| formula | symmetry | case | functional | remark | result |
|---|---|---|---|---|---|
| SrTiF6 | R-3 | - | r²SCAN | without LO-TO splitting | highest-frequency Γ mode without LO–TO splitting 624 cm^-1 |
| langasite-type Sr3Al3TaSi2O14 | - | free carriers (electrons) | r²SCAN + spin-orbit coupling | The electrons are so heavy that they may hop rather than move in bands, which the calculation assumes | thermoelectric power (TEP) at 300 K with doping of 1e+18 per cubic centimetre -786 uV/K; thermoelectric power (TEP) at 300 K with doping of 1e+19 per cubic centimetre -587 uV/K; thermoelectric power (TEP) at 300 K with doping of 1e+20 per cubic centimetre -388 uV/K; thermoelectric power (TEP) at 300 K with doping of 1e+21 per cubic centimetre -177 uV/K |
| α-Hg2MoO4 | - | p-type transport | r²SCAN + spin-orbit coupling | - | thermoelectric power (TEP) at 900 K with doping of 1e+18 per cubic centimetre 705 uV/K; thermoelectric power (TEP) at 900 K with doping of 1e+19 per cubic centimetre 507 uV/K; thermoelectric power (TEP) at 900 K with doping of 1e+20 per cubic centimetre 313 uV/K; thermoelectric power (TEP) at 900 K with doping of 1e+21 per cubic centimetre 138 uV/K |
| RhPSe | P213 | - | r²SCAN | - | n-type DOS effective mass 8.1 m0; conduction band effective density of states Nc at 300 K 5.8e+20 cm^-3; energy of the next conduction band above the lowest one 0.00 eV; effective mass (holes) 0.41 m0; valence-band density-of-states effective mass 2.2 m0; VB effective density of states at 300 K 8.5e+19 cm^-3 |